Computed values

With BEEF-vdW, we obtain for Cl1 Cr1 O1 [Pmmn] a Cr spin moment of 2.48 μB.
Experimentally, Cr (Im-3m) has an ordered moment of 0.59 μB (bcc, for Cr, antiferromagnetic state). Calculations on Cr [Im-3m] with revPBE yield a Cr spin moment of 1.31 μB.